DFT results

orthorhombic AuBaLaTe₃ (space group Pnma, orthorhombic)
functional: r²SCAN+rVV10
electron density-of-states effective mass: 1.1 m_0
CB effective density of states at 300 K: 3e+19 cm⁻³
ΔE to next CB: 0.00 eV
hole eff. mass: 0.48 m_0
m_h* (DOS): 0.55 m_0
effective density of states for holes at T = 300 K: 1e+19 cm⁻³

Si, Clᵢ–Sb_Si
functional: HSE06 hybrid DFT
remark: shallow levels aren't counted
lower limit of the stable charge-state range: 0 e